DFT results

formula	symmetry	method	unit cell volume (12 atoms) [Å³]
Nb2Co3Ge	P6_3/mmc, #194	DFT-PBE	159.5